DFT results

Compound  Space group  Theory  Result
Mo3N2  R-3c  r²SCAN  Mo 4d partial density of states at the Fermi level per eV per Mo atom 0.92; N 2p partial density of states at the Fermi level per eV per N atom 0.096
PtY₃Ge₃  C2/m, No. 12  r²SCAN  Y 4d partial density of states at the Fermi level per eV per Y atom 0.70; Pt 5d partial density of states at the Fermi level per eV per Pt atom 0.25; Ge 4s partial density of states at the Fermi level per eV per Ge atom 0.016; Ge 4p partial density of states at the Fermi level per eV per Ge atom 0.27
Sr₃Ge₃Si  C2/m, No. 12  r²SCAN  Sr 4d partial density of states at the Fermi level per eV per Sr atom 0.37; Ge 4s partial density of states at the Fermi level per eV per Ge atom 0.028; Ge 4p partial density of states at the Fermi level per eV per Ge atom 0.27; Si 3p partial density of states at the Fermi level per eV per Si atom 0.11
Ga₂PdNi  P2₁, No. 4  r²SCAN  Ni 3d partial density of states at the Fermi level per eV per Ni atom 0.45; Pd 4d partial density of states at the Fermi level per eV per Pd atom 0.15; Ga 4s partial density of states at the Fermi level per eV per Ga atom 0.055; Ga 4p partial density of states at the Fermi level per eV per Ga atom 0.21
Ga₃Rh₂La₃  C2/m, No. 12  r²SCAN  La 5d partial density of states at the Fermi level per eV per La atom 0.46; La 4f partial density of states at the Fermi level per eV per La atom 0.085; Rh 4d partial density of states at the Fermi level per eV per Rh atom 0.23; Ga 4s partial density of states at the Fermi level per eV per Ga atom 0.027; Ga 4p partial density of states at the Fermi level per eV per Ga atom 0.43
GaNbRu₂  P4/mmm, No. 123  r²SCAN  Ru 4d partial density of states at the Fermi level per eV per Ru atom 0.32; Nb 4d partial density of states at the Fermi level per eV per Nb atom 0.72; Ga 4s partial density of states at the Fermi level per eV per Ga atom 0.029; Ga 4p partial density of states at the Fermi level per eV per Ga atom 0.039
NiPtZn3Sn2  P63/mmc  r²SCAN  Ni 3d partial density of states at the Fermi level per eV per Ni atom 0.29; Pt 5d partial density of states at the Fermi level per eV per Pt atom 0.15; Zn 3d partial density of states at the Fermi level per eV per Zn atom 0.007; Sn 5s partial density of states at the Fermi level per eV per Sn atom 0.051; Sn 5p partial density of states at the Fermi level per eV per Sn atom 0.34
Ca2Ir2Sn  C2/c  r²SCAN  Ca 3d partial density of states at the Fermi level per eV per Ca atom 0.078; Ir 5d partial density of states at the Fermi level per eV per Ir atom 0.15; Sn 5s partial density of states at the Fermi level per eV per Sn atom 0.010; Sn 5p partial density of states at the Fermi level per eV per Sn atom 0.23
Mg6Pd16Si7  Fm-3m  r²SCAN  Pd 4d partial density of states at the Fermi level per eV per Pd atom 0.31; Si 3p partial density of states at the Fermi level per eV per Si atom 0.62
Al₈Fe₄Ho  I4/mmm, No. 139  r²SCAN  Ho 5d partial density of states at the Fermi level per eV per Ho atom 0.51; Fe 3d partial density of states at the Fermi level per eV per Fe atom 0.87; Al 3p partial density of states at the Fermi level per eV per Al atom 0.18
Sr3Al2TaO9  P-3m1  r²SCAN  Sr 4d partial density of states at the Fermi level per eV per Sr atom 0.027; Al 3p partial density of states at the Fermi level per eV per Al atom 0.004; Ta 5d partial density of states at the Fermi level per eV per Ta atom 0.005; O 2p partial density of states at the Fermi level per eV per O atom 0.35
Zr₈Si  I4/mmm, No. 139  r²SCAN  Zr 4d partial density of states at the Fermi level per eV per Zr atom 0.87; Si 3p partial density of states at the Fermi level per eV per Si atom 0.13
AuCu₂Hf₃  P4mm, No. 99  r²SCAN  Hf 5d partial density of states at the Fermi level per eV per Hf atom 0.86; Cu 3d partial density of states at the Fermi level per eV per Cu atom 0.10; Au 5d partial density of states at the Fermi level per eV per Au atom 0.074
Zn₂PdZr₂  P4/mbm, No. 127  r²SCAN  Zr 4d partial density of states at the Fermi level per eV per Zr atom 1.23; Pd 4d partial density of states at the Fermi level per eV per Pd atom 0.21; Zn 3d partial density of states at the Fermi level per eV per Zn atom 0.025
Cu₃RhY₃  C2/m, No. 12  r²SCAN  Y 4d partial density of states at the Fermi level per eV per Y atom 0.82; Rh 4d partial density of states at the Fermi level per eV per Rh atom 0.38; Cu 3d partial density of states at the Fermi level per eV per Cu atom 0.086
Ho5Ga3  P4/ncc  r²SCAN  Ho 5d partial density of states at the Fermi level per eV per Ho atom 0.75; Ga 4s partial density of states at the Fermi level per eV per Ga atom 0.019; Ga 4p partial density of states at the Fermi level per eV per Ga atom 0.25
NiMgSi  Pnma, No. 62  r²SCAN  Ni 3d partial density of states at the Fermi level per eV per Ni atom 0.44; Si 3p partial density of states at the Fermi level per eV per Si atom 0.44
Pd₂Sc₇TeSe  Imm2, No. 44  r²SCAN  Sc 3d partial density of states at the Fermi level per eV per Sc atom 1.08; Pd 4d partial density of states at the Fermi level per eV per Pd atom 0.11; Te 5s partial density of states at the Fermi level per eV per Te atom 0.011; Te 5p partial density of states at the Fermi level per eV per Te atom 0.033; Se 4p partial density of states at the Fermi level per eV per Se atom 0.042
Ir₂Mg₂B  Immm, No. 71  r²SCAN  Ir 5d partial density of states at the Fermi level per eV per Ir atom 0.23; B 2p partial density of states at the Fermi level per eV per B atom 0.11
RuAg2Zn5  I4/mmm  r²SCAN  Ru 4d partial density of states at the Fermi level per eV per Ru atom 1.00; Ag 4d partial density of states at the Fermi level per eV per Ag atom 0.042; Zn 3d partial density of states at the Fermi level per eV per Zn atom 0.008
Ni12IrCu3  P4/mmm  r²SCAN  Ni 3d partial density of states at the Fermi level per eV per Ni atom 0.83; Ir 5d partial density of states at the Fermi level per eV per Ir atom 0.76; Cu 3d partial density of states at the Fermi level per eV per Cu atom 0.21
Al₃Mo₄  I4/mmm, No. 139  r²SCAN  Mo 4d partial density of states at the Fermi level per eV per Mo atom 0.75; Al 3p partial density of states at the Fermi level per eV per Al atom 0.079
RuMo₃Nb₆  P2₁/m, No. 11  r²SCAN  Nb 4d partial density of states at the Fermi level per eV per Nb atom 0.47; Mo 4d partial density of states at the Fermi level per eV per Mo atom 0.53; Ru 4d partial density of states at the Fermi level per eV per Ru atom 0.38
In₅Ru₆Ta  Cmmm, No. 65  r²SCAN  Ta 5d partial density of states at the Fermi level per eV per Ta atom 0.23; Ru 4d partial density of states at the Fermi level per eV per Ru atom 0.96; In 5s partial density of states at the Fermi level per eV per In atom 0.014; In 5p partial density of states at the Fermi level per eV per In atom 0.14
Pd₂Sr₃Ge₃  Cmcm, No. 63  r²SCAN  Sr 4d partial density of states at the Fermi level per eV per Sr atom 0.53; Pd 4d partial density of states at the Fermi level per eV per Pd atom 0.40; Ge 4s partial density of states at the Fermi level per eV per Ge atom 0.040; Ge 4p partial density of states at the Fermi level per eV per Ge atom 0.90
Cd₂HgO₃  Imm2, No. 44  r²SCAN  Hg 5d partial density of states at the Fermi level per eV per Hg atom 0.008; Cd 4d partial density of states at the Fermi level per eV per Cd atom 0.004; O 2p partial density of states at the Fermi level per eV per O atom 0.025
Ga₂RhNiY  I-4m2, No. 119  r²SCAN  Y 4d partial density of states at the Fermi level per eV per Y atom 0.80; Ni 3d partial density of states at the Fermi level per eV per Ni atom 0.33; Rh 4d partial density of states at the Fermi level per eV per Rh atom 0.36; Ga 4s partial density of states at the Fermi level per eV per Ga atom 0.032; Ga 4p partial density of states at the Fermi level per eV per Ga atom 0.29
Sn₄Pt₃Ba₂Ge  P-4m2, No. 115  r²SCAN  Ba 5d partial density of states at the Fermi level per eV per Ba atom 0.47; Pt 5d partial density of states at the Fermi level per eV per Pt atom 0.23; Sn 5s partial density of states at the Fermi level per eV per Sn atom 0.055; Sn 5p partial density of states at the Fermi level per eV per Sn atom 0.43; Ge 4s partial density of states at the Fermi level per eV per Ge atom 0.047; Ge 4p partial density of states at the Fermi level per eV per Ge atom 0.28
ZnIrNiTa  F-43m, No. 216  r²SCAN  Ta 5d partial density of states at the Fermi level per eV per Ta atom 0.10; Ni 3d partial density of states at the Fermi level per eV per Ni atom 0.11; Ir 5d partial density of states at the Fermi level per eV per Ir atom 0.041; Zn 3d partial density of states at the Fermi level per eV per Zn atom 0.002
Mn₃V₂Ta  P4/mmm, No. 123  r²SCAN  Ta 5d partial density of states at the Fermi level per eV per Ta atom 0.49; V 3d partial density of states at the Fermi level per eV per V atom 0.32; Mn 3d partial density of states at the Fermi level per eV per Mn atom 0.27
Pt₁₂Pd₃Ru  P4/mmm, No. 123  r²SCAN  Ru 4d partial density of states at the Fermi level per eV per Ru atom 1.79; Pd 4d partial density of states at the Fermi level per eV per Pd atom 1.42; Pt 5d partial density of states at the Fermi level per eV per Pt atom 1.37
TlMo3Se3  P63/m  r²SCAN  Tl 6s partial density of states at the Fermi level per eV per Tl atom 0.00; Tl 6p partial density of states at the Fermi level per eV per Tl atom 0.007; Mo 4d partial density of states at the Fermi level per eV per Mo atom 0.032; Se 4p partial density of states at the Fermi level per eV per Se atom 0.004